DFT results

r2SCAN gives Ni$_9$Ca$_2$Sr (#166) a strontium 4d density of states at the Fermi energy per eV per strontium atom of 0.18, a calcium 3d density of states at the Fermi energy per eV per calcium atom of 0.15 and a nickel 3d density of states at the Fermi energy per eV per nickel atom of 0.74.
r2SCAN gives Ni5IrZn4 (P4/mmm) a nickel 3d density of states at the Fermi energy per eV per nickel atom of 0.59, an iridium 5d density of states at the Fermi energy per eV per iridium atom of 1.23 and a zinc 3d density of states at the Fermi energy per eV per zinc atom of 0.010.
r2SCAN predicts that InPdY$_2$ (#123) has an yttrium 4d density of states at the Fermi energy per eV per yttrium atom of 0.57, a palladium 4d density of states at the Fermi energy per eV per palladium atom of 0.19, an indium 5s density of states at the Fermi energy per eV per indium atom of 0.031 and an indium 5p density of states at the Fermi energy per eV per indium atom of 0.39.
r2SCAN predicts that Ag$_4$Y (#87) has an yttrium 4d density of states at the Fermi energy per eV per yttrium atom of 0.88 and a silver 4d density of states at the Fermi energy per eV per silver atom of 0.032.
r2SCAN predicts that Ga$_2$Cu$_2$LaCa (#164) has a calcium 3d density of states at the Fermi energy per eV per calcium atom of 0.45, a lanthanum 5d density of states at the Fermi energy per eV per lanthanum atom of 1.16, a lanthanum 4f density of states at the Fermi energy per eV per lanthanum atom of 0.14, a copper 3d density of states at the Fermi energy per eV per copper atom of 0.17, a gallium 4s density of states at the Fermi energy per eV per gallium atom of 0.030 and a gallium 4p density of states at the Fermi energy per eV per gallium atom of 1.18.
r2SCAN gives MgWPt6 (Fm-3m) a tungsten 5d density of states at the Fermi energy per eV per tungsten atom of 2.05 and a platinum 5d density of states at the Fermi energy per eV per platinum atom of 0.49.
r2SCAN predicts that SnGa$_2$Rh$_5$Ca$_2$ (#127) has a calcium 3d density of states at the Fermi energy per eV per calcium atom of 0.13, a rhodium 4d density of states at the Fermi energy per eV per rhodium atom of 0.37, a gallium 4s density of states at the Fermi energy per eV per gallium atom of 0.009, a gallium 4p density of states at the Fermi energy per eV per gallium atom of 0.19, a tin 5s density of states at the Fermi energy per eV per tin atom of 0.005 and a tin 5p density of states at the Fermi energy per eV per tin atom of 0.22.
r2SCAN gives Rh$_2$SrH$_7$ (#65) a strontium 4d density of states at the Fermi energy per eV per strontium atom of 0.073, a rhodium 4d density of states at the Fermi energy per eV per rhodium atom of 0.22 and a hydrogen 1s density of states at the Fermi energy per eV per hydrogen atom of 0.029.